Simulation summary

Compound & Symmetry & Theory & Result \\
\hline
TlPO₄ & Pnma, #62 & r²SCAN & volume of the conventional unit cell (Z = 4) 321.6 Å³ \\
Heusler SnPd₂Sc & - & r²SCAN & volume of the unit cell (Z = 4) 279.7 Å³ \\